{"compound": "tetragonal AgAsIn₂Se₂", "space_group": "I4̄m2, tetragonal", "method": "r2SCAN+rVV10", "unit cell volume [Å³]": 333.6, "number of formula units Z": 2}
{"compound": "NdTe2", "space_group": "P4/nmm", "method": "revPBE+D3", "volume of the conventional unit cell (6 atoms) [Å³]": 176.3, "volume per atom [Å³]": 29.38}
{"compound": "cubic Al₁₂Ni₁₇Si₂₀", "space_group": "I4̄3m, cubic", "method": "r²SCAN", "cell volume V [Å³]": 1302, "number of atoms in the cell": 98}
{"compound": "rutile IrO₂", "method": "rSCAN", "unit cell volume (Z = 2) [Å³]": 64.29}